First-principles data

1. TlMn2SbCl8 [#12]: r²SCAN+U+rVV10 modulus of the Mn atomic spin moment with SO coupling 4.27 μB
2. ZnS [#216], palladium interstitial migration, zinc-blende, q = 0: DFT (r2SCAN) 3D migration barrier 0.38 eV
3. C2H4N8O2Rb2 [#14]: r²SCAN+rVV10 ratio of bulk modulus to shear modulus 2.85, longitudinal acoustic velocity 3.93 km/s, S-wave velocity VS 1.92 km/s, Debye sound velocity vD 2.16 km/s, Debye temp. 278 K, minimum lattice contribution to the thermal conductivity 0.81 W m⁻¹ K⁻¹
4. Hf3Ta3In2 [I4mm]: DFT (PBEsol) C33 158.2 GPa, C44 90.86 GPa, ν_VRH 0.303, longitudinal wave velocity of the polycrystalline aggregate 3.943 km/s, polycrystalline transverse sound velocity 2.096 km/s, θD from the mean sound velocity 258.0 K
5. monolayer ZrS2 on Ca2N: r²SCAN+rVV10 with HSE06 band edges (remark: this method failed a lab check: a barrier's change between two contacts, against spectra) electron injection barrier 0.276 eV, hole injection barrier 1.71 eV
6. ZrMoSe4 [#8]: HSE06+D3(BJ) formation energy from the elements -0.9 eV/atom
7. KInO2 [#194], (11-20) plane strained biaxially by +2%: r²SCAN+D4 lowest ω_opt(Γ) (< 0 if imaginary) 49.79 1/cm, relative permittivity εr (electronic contribution, averaged over directions) 3.602, directionally averaged long-wavelength refractive index 1.898
8. KNa2As [#160]: WC formation energy from the elements -0.4 eV/atom